Within DFT-HSE06, AgCu4Sr (space group R3m) (remark: doubtful) is found to have a formation energy referenced to the F-43m phases of SrAg5 and SrCu5 of 16.17 meV atom⁻¹.